compound	space group	method	result
Sc5Hf5Ge6	Amm2	r²SCAN	mean net atomic charge of Sc from Bader analysis 1.40 e; mean net atomic charge of Hf from Bader analysis 1.07 e; mean net atomic charge of Ge from Bader analysis -2.06 e
ScPd5Al4	P4/mmm	r²SCAN	mean net atomic charge of Sc from Bader analysis 1.54 e; mean net atomic charge of Pd from Bader analysis -1.76 e; mean net atomic charge of Al from Bader analysis 1.81 e
Rb3Mn2Br8	R-3m	r2SCAN+U+rVV10	mean net atomic charge of Rb from Bader analysis 0.87 e; mean net atomic charge of Mn from Bader analysis 1.33 e; mean net atomic charge of Br from Bader analysis -0.66 e
ordered ScIn0.5Al0.5	I4/mmm	r²SCAN	mean net atomic charge of Sc from Bader analysis 1.26 e; mean net atomic charge of In from Bader analysis -1.49 e; mean net atomic charge of Al from Bader analysis -1.02 e
Ba2LaMoO6	C2/m	r2SCAN+U	mean net atomic charge of Ba from Bader analysis 1.58 e; mean net atomic charge of La from Bader analysis 2.08 e; mean net atomic charge of Mo from Bader analysis 2.66 e; mean net atomic charge of O from Bader analysis -1.32 e
CoNi3Cu2	P-3m1	r²SCAN	mean net atomic charge of Co from Bader analysis 0.23 e; mean net atomic charge of Ni from Bader analysis -0.08 e; mean net atomic charge of Cu from Bader analysis 0.00 e
Na3NbOF6	P2_12_12_1	r²SCAN	mean net atomic charge of Na from Bader analysis 0.91 e; mean net atomic charge of Nb from Bader analysis 2.99 e; mean net atomic charge of O from Bader analysis -1.07 e; mean net atomic charge of F from Bader analysis -0.78 e
Ba2LaNbO6	C2/m	r²SCAN	mean net atomic charge of Ba from Bader analysis 1.58 e; mean net atomic charge of La from Bader analysis 2.10 e; mean net atomic charge of Nb from Bader analysis 2.87 e; mean net atomic charge of O from Bader analysis -1.35 e